Simulation summary

CuGe12Si16P3 (P1, #1), interstitial Ni atom (Ni_i) by r²SCAN → partial atomic volume of a single added Ni atom 9.4 Å^3, total magnetic moment of the cell with one extra Ni atom relative to the pristine cell 0.00 Bohr magnetons